DFT results

1. Ni7Be (Fm-3m, cubic): DFT-PBEsol average phonon-limited current spin polarization 61 %, maximum spin polarization of the phonon-limited current over all directions 61 %, magnitude of the average transport spin polarization (electron–phonon scattering only) 61 %, electron-phonon resistivity at 300 K along the direction of highest conductivity 3.33 uOhm cm